Computed values

[r²SCAN+rVV10] La2 Pb5 S8 in C2/m: volume per atom = 27.6 Å^3/atom